First-principles data

Calculations on MoV4Si3 (I4/mcm) with PET-MAD-S 1.6 (machine-learned potential) yield a cell volume V (32 atoms) of 424.6 Å³.
With MACE-MPA-0 (machine-learned potential), we obtain for WNbCr2C3 (Cm) a cell volume (14 atoms) of 146.1 Å³.
Calculations on La2LuScO6 (P-6m2) with MS2 yield a unit cell volume (10 atoms) of 191.9 Å³.
With r2SCAN meta-GGA, we obtain for Mn2NiAl3 (P-3m1) a unit cell volume of 78.60 Å³ and a number of atoms in the cell of 6.
With r2SCAN meta-GGA, we obtain for Pb2MgNSb (P4/mmm) a unit cell volume of 115.5 Å³ and a number of formula units Z of 1.
With BEEF-vdW, we obtain for L12 Pt3Ag a volume of the unit cell of 65.45 Å³ and a number of formula units Z of 1.
Calculations on KScPb2O6 (Amm2) with r2SCAN meta-GGA yield a volume of the conventional unit cell (20 atoms) of 305.6 Å³.
With r2SCAN meta-GGA, we obtain for η-AuSn4 (Ccce) a cell volume (Z = 4) of 509.6 Å³.